[r2SCAN+U+rVV10] Ba2SrY2Cu2PtO10 in C2/m: volume of the conventional unit cell (Z = 2) = 497.9 Å³
[SevenNet-0 (machine-learned potential)] Al3Sb2As in P3m1, trigonal: volume of the unit cell (6 atoms) = 167.0 Å³
[GGA-PBEsol] WScCa2S3O3 in P1, triclinic: cell volume V (Z = 1) = 168.2 Å³
[GGA-PBE] Na2Cs2Sb2O5 in Cm, monoclinic: unit cell volume (22 atoms) = 568.7 Å³, volume per atom = 25.85 Å³
[GGA-PBEsol] Hf2NbZn intermetallic in P4/mmm, tetragonal: volume of the conventional unit cell = 73.55 Å³, number of atoms in the cell = 4
[r²SCAN] LiHfIrSn intermetallic in F-43m, cubic: cell volume V (Z = 4) = 265.1 Å³, volume per atom = 16.57 Å³
[r2SCAN+rVV10] NiZnSi2O6 in C2/c, monoclinic: unit cell volume (40 atoms) = 422.0 Å³
[PET-OMat-S (machine-learned potential)] BiCa8PTe4Br2 in C222, orthorhombic: cell volume (Z = 2) = 999.6 Å³
[HSE03] RbCuF3 in I4/mcm: volume of the unit cell = 302.8 Å³, number of atoms in the cell = 20
[r²SCAN] Th3Pd5-type Er3Si5: unit-cell volume = 151.4 Å³, number of formula units Z = 1
[r²SCAN] lanthanum niobium oxide LaNb2O6 in C2/m, monoclinic: unit cell volume (18 atoms) = 256.3 Å³
[GGA-PBEsol] tantalum nickel silicide TaNi2Si2 in I4/mmm, tetragonal: unit-cell volume (Z = 2) = 125.9 Å³, volume per atom = 12.59 Å³